Simulation summary

With r²SCAN, we obtain for monoclinic Y2ScCuAg2O6 [C2, no. 5] an atomic volume of 15.2 Å3/atom.
Calculations on trigonal Ag2FeCrO4 [P-3m1, no. 164] with r2SCAN+U yield a valence band effective density of states Nv at 300 K of 7.4e+19 cm^-3, a VB1–VB2 splitting in the spin channel of the VBM of 0.01 eV and a ΔE to VB top of opposite spin of 0.28 eV.
Calculations on indium zinc tin oxide glass (Zn/(In+Zn+Sn) = 0.28, Sn/(In+Zn+Sn) = 0.11) with r2SCAN+rVV10 (remark: a learned potential made the glass; this method failed its lab check; its conductivities tend to be low) yield a kAF (T = 300 K) of 0.797 W m⁻¹ K⁻¹ and a thermal diffusivity coefficient at 300 K of 0.312 mm²/s.
With HSE06 + SOC, we obtain for free holes in orthorhombic MgScRhO4 [Imma, no. 74] a Seebeck coefficient (1e+18 cm⁻³ doping, 900 K) of 730 uV/K, a Seebeck coefficient (1e+19 cm⁻³ doping, 900 K) of 532 uV/K, a Seebeck coefficient (1e+20 cm⁻³ doping, 900 K) of 336 uV/K and a Seebeck coefficient (1e+21 cm⁻³ doping, 900 K) of 161 uV/K.
Calculations on P-3m1 ZrTe2(0001) on Cmcm ZrTe5(010) with r2SCAN+rVV10 yield a work of separation (WoS) of 0.21 J m-2, a shortest distance across the interface of 3.82 Å and a Φ(ZrTe2) − Φ(ZrTe5) of 0.50 eV.
With r²SCAN, we obtain for tetragonal Y3InZn2 [P4/mmm, no. 123] a cell parameter a of 3.578 Å, a unit-cell parameter c of 11.20 Å, a density ρ of 5.933 g/cc, an average nearest-neighbour interatomic distance of 3.111 Å and an average nearest-neighbor distance around In (CN = 8) of 3.270 Å.
Calculations on rhombohedral Na5Ce3S8 [R-3m, no. 166] with r²SCAN yield an electronic density of states at the Fermi level N(EF) of 0.88 per eV per atom.
With r²SCAN, we obtain for orthorhombic Y6O [Pnma, no. 62] a number of electrons per f.u. not assigned to any atom of 0.17.